Computed values

r²SCAN gives Cu<sub>4</sub>Y<sub>3</sub>As<sub>4</sub>O<sub>2</sub> (I4/mmm, no. 139) an electrons per atom (filled shells, Y 4d) of 1.6, a band centre from the Fermi level (filled shells, Y 4d) of -3.84 eV, an electrons per atom (filled shells, Cu 3d) of 9.7, a band centre from the Fermi level (filled shells, Cu 3d) of -3.37 eV, an electrons per atom (filled shells, As 4s) of 1.6 and a band centre from the Fermi level (filled shells, As 4s) of -11.51 eV. r2SCAN shifted to the HSE06 gap predicts that SrTlO<sub>2</sub>Cl (P2<sub>1</sub>/m, no. 11) has an onset of direct absorption at 1 per μm of 3.89 eV, a calculated onset above band gap of 0.50 eV, an onset of direct absorption at 10 per μm of 4.28 eV, a direct absorption at 589 nm of 0.00 per μm and an efficiency of an ideal solar cell 0.5 μm thick by direct absorption of 0.1 %. r2SCAN+rVV10 gives tetragonal ZrO<sub>2</sub>(100) with a Hf<sub>3</sub>AlN(010) overlayer (remark: this method failed a lab check: work of separation) a work of separation of 2.42 J/m². r²SCAN gives a Be–Li defect pair (Be<sub>Ga</sub>–Li<sub>Ga</sub>) in β-gallium oxide (C2/m, no. 12) (remark: the host may rearrange around Be_Ga–Li_Ga(+2); the host may rearrange around Be_Ga–Li_Ga(+1)) a transition level above valence band (+2/+1) of -0.38 eV. r2SCAN+rVV10 predicts that cobalt rhodium selenide (CoRhSe<sub>4</sub>) (P2/m, no. 10) has a permittivity at 633 nm (ε1) of 3.7 and a permittivity at 633 nm (ε2) of 16. r²SCAN predicts that CsCl-type CdLa (Pm-3m, no. 221) has a Curie temperature of 111 K, a mean field temperature of 152 K, a Curie Weiss temperature of 152 K and a magnon bandwidth of 401 meV. PBEsol+DMFT gives VZrS<sub>3</sub>Se (Pm, no. 6) a largest lasting moment of a d shell in the paramagnet of 0.982 μB, a largest instantaneous moment of a d shell of 1.942 μB and a mass enhancement of the quasiparticles of 1.810. r²SCAN predicts that KMgBO3 (P213) (at 300 K) has a median free path (heat carriers) of 14 nm, a median speed (heat carriers) of 2.9 km/s and a median lifetime (heat carriers) of 4.4 ps. r²SCAN predicts that Chevrel phase Mo<sub>6</sub>HoS<sub>8</sub> has a states at the Fermi level of 0.37 per eV per atom. PET-OMat-S (machine-learned potential) gives Sr<sub>2</sub>Ag<sub>2</sub>LiNaS<sub>4</sub> (Cm, no. 8) a shear modulus (Hill average) of 25.79 GPa, a Young's modulus (Hill average) of 65.49 GPa, a highest zone-centre vibration of the computed cell of 292.2 cm⁻¹, an energy of mixing from NaLi3Sr2S4 and NaAg3Sr2S4 in the Cm structure of -11.08 meV/atom, a Poisson's ratio (Hill average) of 0.269 and a longitudinal speed of sound in a polycrystal of 4.507 km/s. r2SCAN+rVV10 gives BaHI2 (C2/m) a formation energy of -1.5 eV/atom. r²SCAN gives barium palladium rhenium oxide (Ba<sub>4</sub>PdRe<sub>2</sub>O<sub>12</sub>) (C2/m, no. 12) a hole mass (at 5° from a) of 2.6 m_e, a hole mass (along b) of 6.9 m_e and a hole mass (at 5° from the normal to the ab plane) of 16 m_e. r²SCAN gives MgGa4Al (C2/m) a colour CIELAB (L*) of 94, a colour CIELAB (a*) of -2, a colour CIELAB (b*) of -1 and a colour CIELAB (C*) of 2. HSE06 with spin–orbit coupling predicts that electrons in Mg2Si5N8 (Cc) has a Seebeck coefficient at 300 K (doping 1e+18 per cm³) of -385 μV/K, a Seebeck coefficient at 300 K (doping 1e+19 per cm³) of -196 μV/K and a Seebeck coefficient at 300 K (doping 1e+20 per cm³) of -61 μV/K. r²SCAN gives Na3B3O4(OH)4 (Cc) an electron Frohlich coupling of 3.70, an electron polaron binding of 217 meV, an electron polaron mass of 1.3 m_e, a hole Frohlich coupling of 15.4 and a mean longitudinal polar phonon of 56 meV. r²SCAN gives MgZrMo3O12 (Pna21) a field gradient Vzz (Mg) of 0.147 ×10²¹ V/m², a field gradient's asymmetry (Mg) of 0.79, a quadrupole coupling size (Mg) of 0.708 MHz, a highest NQR line (Mg) of 0.194 MHz, a field gradient Vzz (Zr) of 1.48 ×10²¹ V/m² and a field gradient's asymmetry (Zr) of 0.43. r²SCAN gives Ti<sub>2</sub>Pd<sub>3</sub>Ag intermetallic (P4/mmm, no. 123) a width of hyperbolic range of 0.00 eV and a mean interband ε2 from 800 to 2500 nm of 40. r²SCAN predicts that silver mercury tin sulfide (Ag<sub>2</sub>HgSnS<sub>4</sub>) (I-42m, no. 121) has a volume of 25 Å³/atom. PBEsol gives magnesium cadmium mercury sulfide (MgCd<sub>4</sub>Hg<sub>3</sub>S<sub>8</sub>) (P3m1, no. 156) a lowest optical phonon at the zone centre (negative if imaginary) of 16.46 cm⁻¹, a mean lattice thermal conductivity at 300 K of 2.673 W/(m K), a lattice thermal conductivity across the c axis at 300 K of 3.269 W/(m K), a lattice thermal conductivity along the c axis at 300 K of 1.480 W/(m K) and a mean lattice thermal conductivity at 300 K with a single isotope of each element of 2.736 W/(m K). r2SCAN+rVV10 gives C<sub>4</sub>H<sub>9</sub>ClO<sub>2</sub>S (P2<sub>1</sub>/c, no. 14) a bulk over shear modulus of 2.32, a longitudinal sound speed of 3.69 km/s, a transverse sound speed of 1.93 km/s, a mean sound speed of 2.16 km/s, a Debye temperature of 299 K and a minimum lattice thermal conductivity of 0.91 W/(m K). r2SCAN+U gives UK2Br5 (Pnma) an electrons per atom (filled shells, K 3p) of 6.0, a band centre from the valence band top (filled shells, K 3p) of -13.90 eV, an electrons per atom (filled shells, U 6d) of 1.7, an electrons per atom (filled shells, U 5f) of 3.2, a band centre from the valence band top (filled shells, U 5f) of -0.14 eV and an electrons per atom (filled shells, Br 4p) of 5.5. r²SCAN predicts that the (10-1) surface plane of Co<sub>2</sub>SiP (P2<sub>1</sub>/m, no. 11) (nonmagnetic calculation) has a surface energy of 2.2 J/m2. r²SCAN gives YHfTiIr<sub>2</sub> intermetallic (I-4m2, no. 119) a field gradient Vzz (Ti) of 2.59 ×10²¹ V/m², a field gradient's asymmetry (Ti) of 0.00, a quadrupole coupling size (Ti) of 15.5 MHz and a highest NQR line (Ti) of 3.31 MHz. r²SCAN gives ilmenite-type ZnTiO3 (R-3) a lowest optical phonon at the zone centre (negative if imaginary) of 138.1 cm⁻¹.